DFT (r2SCAN) predicts that LiTi₃CN₃ (Pm3̄m) has a bulk elastic modulus of 258 GPa.
r²SCAN+rVV10 predicts that a film of delafossite PtCoO₂(011̄2) on cuprite Cu₂O(110) (remark: this method failed a lab check: work of separation) has an ideal work of separation (W_sep) of 1.52 J m-2.
DFT (r2SCAN) predicts that Ac2CdAs2P2 (P21) has an enthalpy of formation of -1.0 eV per atom.
hybrid DFT (HSE06) gives Sc₄PtAuAg₆ (I4mm) a density of states within about 0.4 eV of the Fermi energy of 0.341 states/eV per atom.
DFT (r2SCAN) gives La2ZnGa (Fm-3m) a color coordinate L* of 83, a CIELAB a* (+ red, − green) of -4, a yellowness (b*) of 0.00 and a C* value in CIELAB color space of 4.
DFT (r2SCAN) predicts that NpPd2Au3 (Imm2) has an unsigned on-site spin magnetic moment (Np, w/ SOC) of 3.61 Bohr magnetons.
DFT (r2SCAN) gives Zn2CdHgS3Se (Pm) (+1.2% biaxial strain in the (001) plane) an E_strain of 2.053 meV/atom and a mean in-plane normal stress in the tension-positive convention of 1.173 GPa.
DFT (r2SCAN) predicts that YTa₂CrC₄ (Cmcm) has a Néel point of 251 K, a mean-field transition temperature T_MF of 359 K, a paramagnetic Curie temperature θ_p of 92 K, a magnon band width of 389 meV and a slowest spin-wave velocity v_sw of 45 km/s.
DFT (r2SCAN) predicts that Mg₆Ni₁₆Si₇ (Fm3̄m) has a mean on-site force constant Φ_ii of Mg of 94 N/m, a mean on-site force constant Φ_ii of Ni of 153 N/m and a mean on-site force constant Φ_ii of Si of 182 N/m.
hybrid DFT (HSE06) predicts that As on In's site in amorphous InGaZnO4 (remark: this method failed its lab check; a learned potential made the glass) has a σ[ε(+1/0)] over sites, level referenced to the VBM of 0.33 eV and a σ[ε(+2/0)] over sites, level referenced to the VBM of 0.36 eV.
DFT (r2SCAN) gives Sm₃OSF₅ (Pm) (remark: 4f levels left out) an energy above the convex hull of 0.0 meV/atom and a density of 6.62 g/cm³.
r²SCAN with HSE06 band edges gives a germanium dopant on a phosphorus site in α-FeP₄ (Wyckoff 4e, x = 0.07, y = 0.72, z = 0.86) a number of unpaired electrons (q = 0) of 1 and a number of unpaired electrons (q = -1) of 0.00.